BaSn2O3 (C2/c, #15) was studied in r2SCAN+D3(BJ), where its cell volume equals 492.8 Å³ and its number of formula units Z equals 4.